Cu2InAlSe3S (P1), electrons
functional: HSE06 + SOC
highest power factor over relaxation time (300 K): 1.6 ×10¹⁰ W/(m K² s)
highest power factor over relaxation time (600 K): 4.2 ×10¹⁰ W/(m K² s)
highest power factor over relaxation time (900 K): 7.6 ×10¹⁰ W/(m K² s)

Li₃GaB₂O₆ (P1̄), electrons
functional: HSE06 + SOC
highest power factor over relaxation time (300 K): 3.3 ×10¹⁰ W/(m K² s)
highest power factor over relaxation time (600 K): 9.1 ×10¹⁰ W/(m K² s)
highest power factor over relaxation time (900 K): 16 ×10¹⁰ W/(m K² s)

LiKSO₄ (P31c), electrons
functional: r2SCAN + SOC
highest power factor over relaxation time (300 K): 3.2 ×10¹⁰ W/(m K² s)
highest power factor over relaxation time (600 K): 9.1 ×10¹⁰ W/(m K² s)
highest power factor over relaxation time (900 K): 16 ×10¹⁰ W/(m K² s)

MgS (F4̄3m), electrons
functional: r2SCAN + SOC
highest power factor over relaxation time (300 K): 7.9 ×10¹⁰ W/(m K² s)
highest power factor over relaxation time (600 K): 26 ×10¹⁰ W/(m K² s)
highest power factor over relaxation time (900 K): 49 ×10¹⁰ W/(m K² s)

corundum-type Nb₂Mg₄O₉, holes
functional: r2SCAN + SOC
highest power factor over relaxation time (300 K): 19 ×10¹⁰ W/(m K² s)
highest power factor over relaxation time (600 K): 23 ×10¹⁰ W/(m K² s)
highest power factor over relaxation time (900 K): 22 ×10¹⁰ W/(m K² s)

V₂Pd₃S₈ (P3̄m1), electrons
functional: HSE06 + SOC
highest power factor over relaxation time (300 K): 8.7 ×10¹⁰ W/(m K² s)
highest power factor over relaxation time (600 K): 19 ×10¹⁰ W/(m K² s)
highest power factor over relaxation time (900 K): 27 ×10¹⁰ W/(m K² s)

C₄H₆ClCuN₁₀ (P2/c), holes
functional: r2SCAN + SOC
remark: The undoped crystal's own electrons and holes change the coefficient by 10 μV/K or more up to 10¹⁸ per cm³ at 300 K, up to 10²⁰ at 600 K and up to 10²⁰ at 900 K, and the second set's often at heavier doping and lower temperature too. Those values hang on the gap, and on giving electrons and holes the same relaxation time. r2SCAN usually makes a gap too narrow. HSE06 gives these bands a gap of 1.34 eV; The holes are so heavy that they may hop rather than move in bands, which the calculation assumes
highest power factor over relaxation time (300 K): 9.6 ×10¹⁰ W/(m K² s)
highest power factor over relaxation time (600 K): 9.4 ×10¹⁰ W/(m K² s)
highest power factor over relaxation time (900 K): 8.2 ×10¹⁰ W/(m K² s)

InAg₂BSe₄ (I4̄), electrons
functional: r2SCAN + SOC
highest power factor over relaxation time (300 K): 1.3 ×10¹⁰ W/(m K² s)
highest power factor over relaxation time (600 K): 3.6 ×10¹⁰ W/(m K² s)
highest power factor over relaxation time (900 K): 6.4 ×10¹⁰ W/(m K² s)

MgB₂C₂ (Pnnm), electrons
functional: HSE06 + SOC
highest power factor over relaxation time (with a coefficient of at least 100 microvolt per K, 300 K): 17 ×10¹⁰ W/(m K² s)

SnHgAg₂Se₂S₂ (C2), electrons
functional: r2SCAN + SOC
remark: The undoped crystal's own electrons and holes change the coefficient by 10 μV/K or more up to 10¹⁸ per cm³ at 600 K and up to 10¹⁹ at 900 K, and the second set's often at heavier doping and lower temperature too. Those values hang on the gap, and on giving electrons and holes the same relaxation time. r2SCAN usually makes a gap too narrow. HSE06 gives these bands a gap of 0.74 eV
highest power factor over relaxation time (300 K): 0.97 ×10¹⁰ W/(m K² s)
highest power factor over relaxation time (600 K): 2.8 ×10¹⁰ W/(m K² s)
highest power factor over relaxation time (900 K): 6.1 ×10¹⁰ W/(m K² s)

SnCsF₃ (Pnma), electrons
functional: r2SCAN + SOC
highest power factor over relaxation time (300 K): 11 ×10¹⁰ W/(m K² s)
highest power factor over relaxation time (600 K): 26 ×10¹⁰ W/(m K² s)
highest power factor over relaxation time (900 K): 33 ×10¹⁰ W/(m K² s)

Cd2ZnS3 (Imm2), holes
functional: r2SCAN + SOC
highest power factor over relaxation time (with a coefficient of at least 100 microvolt per K, 300 K): 16 ×10¹⁰ W/(m K² s)

VBaO₃Cl (Pnma), holes
functional: r2SCAN + SOC
highest power factor over relaxation time (300 K): 11 ×10¹⁰ W/(m K² s)
highest power factor over relaxation time (600 K): 12 ×10¹⁰ W/(m K² s)
highest power factor over relaxation time (900 K): 11 ×10¹⁰ W/(m K² s)

Zn2OS (I-42d), holes
functional: HSE06 + SOC
highest power factor over relaxation time (300 K): 9.2 ×10¹⁰ W/(m K² s)
highest power factor over relaxation time (600 K): 30 ×10¹⁰ W/(m K² s)
highest power factor over relaxation time (900 K): 53 ×10¹⁰ W/(m K² s)

Tl2HgSnSe4 (I-42m), holes
functional: HSE06 + SOC
highest power factor over relaxation time (300 K): 3.4 ×10¹⁰ W/(m K² s)
highest power factor over relaxation time (600 K): 8.5 ×10¹⁰ W/(m K² s)
highest power factor over relaxation time (900 K): 14 ×10¹⁰ W/(m K² s)

CsICl2 (R-3m), holes
functional: r2SCAN + SOC
highest power factor over relaxation time (300 K): 19 ×10¹⁰ W/(m K² s)
highest power factor over relaxation time (600 K): 31 ×10¹⁰ W/(m K² s)
highest power factor over relaxation time (900 K): 36 ×10¹⁰ W/(m K² s)